Compound & Symmetry & Method & Result \\
\hline
orthorhombic Fe3Al & Immm & EAM (force field) & cell volume 100.3 Å³; number of formula units Z 2; volume per atom 12.54 Å³ \\
K3Ca2SbO6 & C2/m & DFT-r2SCAN & unit cell volume 362.6 Å³; number of formula units Z 2; volume per atom 15.11 Å³ \\
SnSSe & Cm & PBE+D3(BJ) & unit-cell volume (Z = 6) 434.2 Å³ \\
monoclinic Na2Si7As6 & C2/m & r2SCAN+rVV10 & cell volume V (60 atoms) 1389 Å³; volume per atom 23.15 Å³ \\
B2 TiRu & Pm-3m & MS2 & cell volume V 28.70 Å³; number of formula units Z 1 \\
tetragonal NaInSe2 & I41/amd & r2SCAN+rVV10 & cell volume (Z = 4) 379.0 Å³; volume per atom 23.69 Å³ \\
orthorhombic YZn2Ga2 & Fmmm & BLYP & cell volume 394.3 Å³; number of formula units Z 4; volume per atom 19.71 Å³ \\
rhombohedral AuAlTe2 & R3m & DFT-PBEsol & cell volume V (hexagonal axes) 362.0 Å³; number of formula units Z 3 \\
ThNI & P4/nmm & rVV10 & volume of the conventional unit cell (Z = 2) 159.7 Å³; volume per atom 26.61 Å³ \\
monoclinic KAgAsCl6 & C2 & DFT-r2SCAN & volume of the unit cell (18 atoms) 526.9 Å³ \\
InGaMgO4 & R3m & DFT-r2SCAN & unit cell volume (hexagonal axes) 243.7 Å³; number of atoms in the cell 21 \\
HfPtS2Se2 & C2/m & rVV10 & cell volume V (12 atoms) 279.1 Å³ \\